Compound	Space group	Method	Result
Cr3Ge	Fm-3m	PBEsol+DMFT	linear specific heat coefficient γ 16.040 mJ/(mol K²)
Ta₄CS₅	#12	r2SCAN	E above hull 45 meV per atom; atomisation energy per atom 6.53 eV/atom; total DOS at the Fermi energy 0.16 per eV per atom; bare linear specific-heat coefficient γb 3.8 mJ/(mol K²); D_calc 8.63 g/cc; formation energy per atom including spin-orbit coupling -1.100 eV/atom
TlNiAtO₆	#149	r2SCAN+U	E above hull 90 meV per atom; total DOS at the Fermi energy 0.12 per eV per atom; bare linear specific-heat coefficient γb 2.61 mJ/(mol K²); D_calc 8.23 g/cc; formation energy per atom including spin-orbit coupling -0.524 eV/atom
Zr₃CoAl₃Si₂	#189	r2SCAN	E above hull 47 meV per atom; atomisation energy per atom 5.37 eV/atom; total DOS at the Fermi energy 0.44 per eV per atom; bare linear specific-heat coefficient γb 9.27 mJ/(mol K²); D_calc 5.27 g/cc